First-principles data

We ran r²SCAN on PtSi in P6$_{3}$/mmc (constrained to the PtGe lattice) and found that its density of states N(E) averaged over approximately E$_{F}$ ± 0.2 eV is 0.354 states/eV per atom, its average v$_{F}$ is 9.062 10⁵ m/s, its G$_{H}$ is 53.23 GPa, its aggregate Young's modulus Y (VRH) is 140.7 GPa, its single-crystal elastic constant C11 is 188.2 GPa and its single-crystal elastic constant C12 is 108.0 GPa.